At the revTPSS level, AuCuIn2O2Se2 (P-4m2) (remark: doubtful: it includes the strain energy of another functional's geometry) shows a formation energy from the elements of -0.56 eV/atom.
According to r2SCAN+rVV10, Sc2NiSb (Amm2) has a N(E) within ~0.2 eV of EF of 0.508 states/eV per atom and an average vF of 3.261 10⁵ m/s.